Calculated properties

1. monoclinic CdHg2Se3 (Cc), (010) surface, 19.5 Å film: mBEEF (remark: doubtful: it includes the strain energy of another functional's geometry) surface energy 0.21 J/m²
2. rhombohedral In7Te10 (R32), at 300 K: r²SCAN+rVV10 frequency below which heat is carried in 100 nm grains (50%) 17 cm-1, frequency below which heat is carried in 100 nm grains (90%) 51 cm-1
3. chalcopyrite CuAlSe2 (I-42d), holes: PBEsol on HSE06 bands with spin–orbit coupling drift mobility at 300 K 110 cm²/(V s), weighted mobility at 300 K 76 cm²/(V s), diffusion coefficient at 300 K 2.8 cm²/s, momentum relaxation time at 300 K 53 fs, acoustic branches share of resistance to nearest 5 percent 0.00, conductivity mass at 300 K 0.83 m_e
4. tetragonal Zn2TeSe (I-42d), selenium-on-zinc antisite defect (Se(Zn)): DFT-HSE06 (remark: further charges may be stable) transition level above valence band (+2/+1) 0.11 eV, transition level below conduction band (+2/+1) 2.17 eV, transition level above valence band (+1/0) 0.26 eV, transition level below conduction band (+1/0) 2.02 eV, transition level above valence band (0/-2) 1.58 eV, transition level below conduction band (0/-2) 0.70 eV
5. ZrAu2Al2, film with its surfaces parallel to the (100) planes, about 8 Å thick: DFT-HSE06 theoretical band gap 0.00 eV
6. Ta2Rh3Pd3 (Pmmm): DFT-r2SCAN permittivity at 633 nm (ε1) 19, permittivity at 633 nm (ε2) 44
7. BaBiBS4 (C2/m), (001) surface, ending in 2 S over B, from the bulk band edges: DFT-HSE06 surface electron affinity 3.59 eV
8. NbMoSe4 (C2/m), sheet, 3 layers: rVV10 density of states within about 0.2 eV of the Fermi level 0.665 states/eV per atom
9. tetragonal LaCu2AlGe (P4/nmm): DFT-r2SCAN mean Bader basin volume (La) 21.5 Å³, mean Bader basin volume (Cu) 18.7 Å³, mean Bader basin volume (Al) 12.4 Å³, mean Bader basin volume (Ge) 20.1 Å³
10. cubic CdZn3Te4 (P-43m): r²SCAN+rVV10 and r²SCAN (remark: signs depend on the cell's orientation) piezoelectric strain coefficient (d14) -0.4 pC/N
11. monoclinic K2Mo2O5(C2O4)2·2H2O (P21/c): r²SCAN+U+rVV10 energy above hull 94 meV/atom, density 2.77 g/cm³
12. AlB2-type TiB2 (P6/mmm): DFT-r2SCAN absorption of a small sphere in water (400 to 700 nm) 15 μm²/μm³, absorption of a small sphere in water (700 to 1350 nm) 4.3 μm²/μm³